PdCrTe$_{4}$ (space group P2/m)
functional: r2SCAN+rVV10
mass per unit volume: 7.27 g/cm3
signed distance to the hull of all other phases (positive above): 14 meV/atom
cohesive energy: 3.39 eV/atom
density of states at the Fermi level: 0.33 per eV per atom

RbKFe$_{4}$S$_{6}$ (space group Amm2)
functional: r2SCAN meta-GGA
average atomic basin volume of rubidium from Bader analysis: 27.9 Å^3
average atomic basin volume of potassium from Bader analysis: 23.1 Å^3
average atomic basin volume of iron from Bader analysis: 11.7 Å^3
average atomic basin volume of sulfur from Bader analysis: 31.0 Å^3

Zr$_{3}$TiC$_{2}$Ga$_{2}$ (space group P3m1)
functional: PET-MAD-S 1.6 (machine-learned potential)
volume: 16.2 A^3/atom

NiCuIn3 (space group P3m1), neutral Cu-on-Ni antisite, 30-atom cell
functional: r2SCAN meta-GGA
electronic density of states near the Fermi level (within about 0.4 eV): 0.260 states/eV per atom

As$_{2}$SO$_{2}$ (space group P1)
functional: SevenNet-l3i5+D3(BJ) (machine-learned potential)
volume: 19.1 A^3/atom

Sr$_{2}$Ir$_{4}$Sn$_{3}$Sb (space group P$\bar{4}$m2)
functional: r2SCAN meta-GGA
modulus of elasticity in shear: 36.6 GPa
elastic modulus (E): 99.5 GPa
Poisson's ratio σ: 0.36
mass per unit volume: 10.6 g/cm3
bulk modulus −V(∂P/∂V): 117 GPa
A^U: 0.03

Ni3Sn (space group P63/mmc), -2.4% uniaxial strain along [1-100]
functional: DFT (PBEsol)
lowest optical phonon frequency at Γ (imaginary shown as negative): 104.0 1/cm

CaAuZn$_{2}$Ga (space group I4mm)
functional: PBEsol+D3(BJ)
volume: 18.2 A^3/atom

Nb$_{3}$NiRu$_{2}$ (space group Cmmm)
functional: r2SCAN meta-GGA
R(450 nm): 57 %
R(550 nm): 56 %
R(633 nm): 57 %
R(650 nm): 58 %

CdGeN$_{2}$ (space group I$\bar{4}$2d)
functional: DD-r2SCANH with spin-orbit coupling
bandgap difference (lowest direct − fundamental, DD-r2SCANH): 0.00 eV

CaRhZn (space group Imma)
functional: r2SCAN meta-GGA
ρλ product along the least favorable axis: 22.8 ×10⁻¹⁶ Ω m²

Hg$_{3}$TeS$_{2}$ (space group C2)
functional: HSE06 hybrid DFT
theoretical smallest valence-to-conduction band gap at the same k-point: 2.251 eV